Calculated properties

Task: estimate the r2SCAN meta-GGA result for Ca2Pt2Sb in Immm.
Answer: cell volume V 224.2 Å³ and number of atoms in the cell 10

Task: estimate the r2SCAN meta-GGA result for O4PdSe in C2/c.
Answer: volume of the unit cell (24 atoms) 368.6 Å³